GW (G0W0 from r2SCAN) run on monoclinic Lu2Ti2O7 (C2/m) finished: calculated electronic band gap = 6.3 eV
GW (G0W0 from HSE06) run on monoclinic ordered Mo0.75W0.25O3 (Cm), under biaxial strain of +2% in the (001) plane finished: calculated electronic band gap = 3.9 eV
HSE run on triclinic AgIn3Se5 (P1) finished: calculated electronic band gap = 1.4 eV
HSE run on half-Heusler ErNiSb (F-43m) (remark: 4f levels left out) finished: calculated electronic band gap = 0.4 eV
HSE run on wurtz-kesterite Ag2CdSnS4 finished: calculated electronic band gap = 1.6 eV
HSE run on trigonal CdZn2Se3 (P31m), at the lattice parameters of CdZn2S3 finished: calculated electronic band gap = 2.5 eV
G0W0 from PBE run on B4C (Cm), on the r2SCAN structure finished: calculated electronic band gap = 3.9 eV [experiment: B4C (R-3m): band gap = 2.09 eV (boron carbide, exact stoichiometry not stated; later revised value)]
r²SCAN run on InZr5S8 (Cm) finished: calculated electronic band gap = 0.0 eV
HSE run on triclinic Lu4Hf3O12 (P-1) finished: calculated electronic band gap = 6.2 eV
HSE run on tetragonal FeNi5Ga2 (I4/mmm), (100) slab, 9.2 Å thick finished: calculated electronic band gap = 0.0 eV
HSE run on Y2PtAs2 (P63mc) finished: calculated electronic band gap = 0.0 eV
DD-r2SCANH+SOC run on triclinic C5H3BrN2O2 (P1), pressurized to 4 GPa finished: calculated electronic band gap = 4.0 eV
HSE run on UMoO5 (Pcca) finished: calculated electronic band gap = 2.0 eV
r²SCAN run on cubic FePd3Al4 (Im-3m) finished: calculated electronic band gap = 0.0 eV
HSE run on CaIrO3-type Al2O3 finished: calculated electronic band gap = 6.5 eV [experiment: Al2O3 (α (corundum), R-3c): band gap = 9.0 eV (approximate value)]
r2SCAN+D3(BJ)-ATM run on trigonal ordered ZnS0.25Se0.75 (P3m1), (11-20) slab, 9.8 Å thick finished: calculated electronic band gap = 2.7 eV
r²SCAN run on tetragonal Th2Hf2Cu2O (I4/mmm) finished: calculated electronic band gap = 0.0 eV
HSE12 run on tetragonal Nb2Pt (I4/mcm) finished: calculated electronic band gap = 0.0 eV [experiment: Nb2Pt (P42/mnm): band gap = 0 eV (a metal, no gap)]
SCAN+rVV10 run on weberite-type La3TaO7, -3% uniaxial deformation along [010] finished: calculated electronic band gap = 3.8 eV [experiment: unstrained La3TaO7 (orthorhombic weberite, Cmcm): band gap = 4.6 eV]
HSE run on tetragonal K7O2IBr2 (I4/mmm) finished: calculated electronic band gap = 2.2 eV
HSE run on tetragonal Cs3Sn2I2Cl5 (I4/mmm) finished: calculated electronic band gap = 1.8 eV
r²SCAN run on orthorhombic Ta(PO4)2 (Pnma) finished: calculated electronic band gap = 0.4 eV
HSE run on hexagonal Ca2NAt (P63/mmc) finished: calculated electronic band gap = 2.5 eV
HSE06+D3 run on 3R-MoS2 (R3m), +3.6% [1-100]/[0001] shear strain finished: calculated electronic band gap = 1.6 eV
r²SCAN run on tetragonal Li10Zn4O9 (P42/nmc), under biaxial strain of +1.5% in the (001) plane finished: calculated electronic band gap = 2.9 eV
r²SCAN run on monoclinic Ba7Cd2Zn4Hf4O21 (Cm) finished: calculated electronic band gap = 3.0 eV
RS-DDH+SOC run on tetragonal MgLiCuSnS4 (I-4) finished: calculated electronic band gap = 2.5 eV
HSE run on monoclinic Ba2SiO4 (P21/m), (010) slab, 14.2 Å thick finished: calculated electronic band gap = 4.8 eV
DD-RSH-CAM with spin-orbit coupling run on monoclinic WO3 (P21/c), based on the r2SCAN crystal structure finished: calculated electronic band gap = 3.7 eV [experiment: band gap = 2.75 eV (crystalline)]
r2SCANh run on ZnHfO3 (R3c) finished: calculated electronic band gap = 5.2 eV
GGA-PBEsol run on monoclinic La3YIn4O12 (Pm) finished: calculated electronic band gap = 2.8 eV
HSE run on Gd3CO2 (Immm) finished: calculated electronic band gap = 0.0 eV